Crystal	Space group	Case	Theory	Share of the lattice thermal conductivity that is tunnelling between modes at 300 K by the Boltzmann equation in r2SCAN, with one element's mass changed [%]	Share of the heat-carrying phonons' scattering that is by four-phonon collisions at 300 K by the Boltzmann equation in r2SCAN, with one element's mass changed [%]	Free path beyond which half of the heat is carried at 300 K by the Boltzmann equation in r2SCAN, with one element's mass changed [nm]	Lattice thermal conductivity along a at 300 K by the Boltzmann equation in r2SCAN, with one element's mass changed [W/(m K)]	Lattice thermal conductivity along b at 300 K by the Boltzmann equation in r2SCAN, with one element's mass changed [W/(m K)]	Lattice thermal conductivity along c at 300 K by the Boltzmann equation in r2SCAN, with one element's mass changed [W/(m K)]
chalcopyrite CuAlSe₂	-	temperature: 300, mass of: Cu, mass: 27.0	Boltzmann equation in r2SCAN+rVV10, with Cu's mass set to 27	0.76	20.8	320.3	15.46	15.46	15.92
rhombohedral ScTi₄Ni₄CuSn₅	R3m	temperature: 300, mass of: Sn, mass: 72.6	Boltzmann equation in r2SCAN, with Sn's mass set to 72.6	2.54	3.7	53.1	12.91	12.91	10.76
tetragonal CaCu₂O₄	I4₁/a	temperature: 300, mass of: O, mass: 64.0	Boltzmann equation in r2SCAN, with O's mass set to 64	3.41	4.1	45.0	8.10	8.10	11.82
ZnSeO3	Pnma	temperature: 300, mass of: Zn, mass: 24.3	Boltzmann equation in r2SCAN, with Zn's mass set to 24.3	23.80	10.9	6.8	2.34	2.43	1.96